Calculated properties

1. amorphous germanium-arsenic-tellurium-selenium (12 at.% Ge, 15 at.% As, 10 at.% Te and 63 at.% Se): r2SCAN+rVV10 (remark: a learned potential made the glass; its conductivities tend to be high) Cahill-Pohl minimum thermal conductivity at 300 K 0.24 W m⁻¹ K⁻¹, high-temperature k_min from the Cahill model 0.25 W m⁻¹ K⁻¹, compressional wave velocity 2.10 km/s, transverse sound velocity 1.14 km/s